Simulation summary

compound	space group	method	mean longitudinal polar phonon [meV]
Ga1 Ir2 Sb1 Ta2	I-42d	r2SCAN meta-GGA	28
2H-MoSeS	P63mc	r2SCAN+rVV10 and r2SCAN	34
Mg5 Se4 Te1	P3m1	r2SCAN+rVV10 and r2SCAN	41
Ca1 O9 Ti4	P4/n	r2SCAN meta-GGA	81
Be1 N2 Sn1	Pna21	r2SCAN meta-GGA	87
Ca2 Mg1 N2	P21/c	r2SCAN meta-GGA	65
KAs	P212121	r2SCAN+rVV10 and r2SCAN	15
B4 Mg1	Pnma	r2SCAN meta-GGA	34
As1 Cu1 Ga2 Te2	I-4m2	r2SCAN+rVV10 and r2SCAN	28
defect chalcopyrite HgGa2Se4	-	r2SCAN+rVV10 and r2SCAN	20
Nb2 Pd1 Ru1 Sn2	I-42d	r2SCAN meta-GGA	31